Computed values

According to DFT (r2SCAN), tetragonal FeMnYB<sub>2</sub> in #119 has a magnetic moment of 0.00 μ_B/atom.
At the DFT (r2SCAN) level, Co3Ge in Cmcm shows a magnetic moment of 1.05 μ_B/atom.
At the r2SCAN+rVV10 level, tetragonal CH<sub>3</sub>EuO<sub>7</sub>S in #76 shows a magnetic moment of 0.46 μ_B/atom.
At the DFT (r2SCAN) level, hexagonal Cd<sub>3</sub>Au in #185 shows a magnetic moment of 0.00 μ_B/atom.
According to DFT (r2SCAN), orthorhombic MgAg<sub>4</sub>CaO<sub>4</sub> in #20 has a magnetic moment of 0.00 μ_B/atom.
According to r2SCAN+U, MnInGaF6 in P312 has a magnetic moment of 0.56 μ_B/atom.
According to DFT (r2SCAN), monoclinic AuBiCeSrO<sub>6</sub> in #10 has a magnetic moment of 0.00 μ_B/atom.
According to DFT (r2SCAN), monoclinic WSr<sub>2</sub>NaO<sub>6</sub> in #14 has a magnetic moment of 0.10 μ_B/atom.
At the optB88-vdW level, trigonal Cu<sub>2</sub>CeLaSi<sub>2</sub> in #164 (superlattice with a 1 + 1 repeat) shows a magnetic moment of 0.14 μ_B/atom.
According to rVV10, a sheet of CrGa2S4 in P-3m1 (1 layer) has a magnetic moment of 0.30 μ_B/atom.
At the DFT (r2SCAN) level, triclinic Cr<sub>2</sub>AgBaO<sub>8</sub> in #2 shows a magnetic moment of 0.00 μ_B/atom.
At the DFT (r2SCAN) level, orthorhombic NiP in #61 shows a magnetic moment of 0.00 μ_B/atom.
According to DFT (PBEsol), Co3Ag2Ni in C2/m has a magnetic moment of 0.89 μ_B/atom.
According to DFT (r2SCAN), BiRuTe in P21/c has a magnetic moment of 0.00 μ_B/atom.
According to DFT (r2SCAN), orthorhombic AlZn<sub>2</sub>Ba<sub>6</sub> in #71 has a magnetic moment of 0.06 μ_B/atom.
According to DFT (r2SCAN), tetragonal Ta<sub>8</sub>KC<sub>8</sub> in #139 has a magnetic moment of 0.00 μ_B/atom.
According to DFT (r2SCAN), monoclinic ZnPt<sub>3</sub>Mn in #15 has a magnetic moment of 0.00 μ_B/atom.
At the r2SCAN+U level, CoP4O12 in P21 shows a magnetic moment of 0.00 μ_B/atom.
According to BEEF-vdW, GdGe₂Pd₂ in Fmmm has a magnetic moment of 1.41 μ_B/atom.
At the r2SCAN+rVV10 level, VAu5BeSb3 in Pmm2 shows a magnetic moment of 0.00 μ_B/atom.
According to r2SCAN+rVV10, Sr2MnAs2 in Ibam has a magnetic moment of 0.00 μ_B/atom.
According to r2SCAN+D4, monoclinic Ge<sub>2</sub>SiSb<sub>3</sub> in #12 has a magnetic moment of 0.00 μ_B/atom.
According to r2SCAN+rVV10, FePt3 in I4/mmm has a magnetic moment of 1.07 μ_B/atom. Measurements on FePt3 (disordered, Fm-3m) find a saturation moment per atom of 1 μB (disordered by plastic deformation, 24.9 at.% Fe).
According to DFT (r2SCAN), monoclinic ZnNa<sub>2</sub>B<sub>2</sub>O<sub>5</sub> in #15 has a magnetic moment of 0.00 μ_B/atom.
According to DFT (r2SCAN), cubic AlVTa<sub>6</sub> in #200 has a magnetic moment of 0.16 μ_B/atom.
According to r2SCAN+U, monoclinic PuPaBa<sub>2</sub>O<sub>6</sub> in #14 has a magnetic moment of 0.00 μ_B/atom.
According to DFT (r2SCAN), CsZnAlAs2 in I-4m2 has a magnetic moment of 0.00 μ_B/atom.
According to DFT (r2SCAN), rhombohedral Co<sub>2</sub>FeHf<sub>4</sub> in #166 has a magnetic moment of 0.00 μ_B/atom.
According to DFT (r2SCAN), monoclinic Sn<sub>2</sub>Zn<sub>2</sub>As<sub>3</sub>N in #5 has a magnetic moment of 0.00 μ_B/atom.
According to r2SCAN+rVV10, monoclinic V<sub>4</sub>AgS<sub>8</sub> in #6 has a magnetic moment of 0.00 μ_B/atom.
At the DFT (r2SCAN) level, tetragonal Ni<sub>4</sub>VHf<sub>3</sub> in #123 shows a magnetic moment of 0.30 μ_B/atom.
According to DFT (r2SCAN), MnNi6Rh2 in C2/m has a magnetic moment of 1.07 μ_B/atom.